CClY [P21/c, monoclinic] by r2SCAN+rVV10 -> unit cell volume (12 atoms) 239.4 Å³
HfSb3Se8Tl3 [R-3m, rhombohedral] by r2SCAN+rVV10 -> unit cell volume (hexagonal axes) 1312 Å³, number of formula units Z 3, volume per atom 29.16 Å³
Cr3Si-type PtV3 by r²SCAN -> unit cell volume (8 atoms) 109.5 Å³
LiBeSb [P63mc] by PBE -> unit cell volume (Z = 2) 101.8 Å³
AgHf2 [I4/mmm, tetragonal] by PBEsol -> unit cell volume (Z = 2) 119.0 Å³, volume per atom 19.83 Å³
GaInO6Te [P321, trigonal] by HSEsol -> unit cell volume 294.8 Å³, number of atoms in the cell 27
Au2CdZn [P4/mmm, tetragonal] by SevenNet-l3i5 (machine-learned potential) (remark: doubtful: it relaxed to a cell whose proportions differ from the given one's by over 8%) -> unit cell volume 71.20 Å³, number of formula units Z 1
PbZrO3 (lead zirconate) [P4mm, tetragonal] by PBE -> unit cell volume (5 atoms) 74.70 Å³
NZr3 [R-3c, rhombohedral] by PET-OMAD-S (machine-learned potential) -> unit cell volume (hexagonal axes) 420.4 Å³, number of atoms in the cell 24
SSe2 [P21/c, monoclinic] by r²SCAN -> unit cell volume (12 atoms) 355.3 Å³, volume per atom 29.61 Å³
SnZn5S2Se4 [C2/m] by PET-MAD-S 1.6 (machine-learned potential) -> unit cell volume (24 atoms) 498.4 Å³
AsBr3CdCl3Rb [P1, triclinic] by PET-OMAD-S (machine-learned potential) -> unit cell volume (9 atoms) 296.6 Å³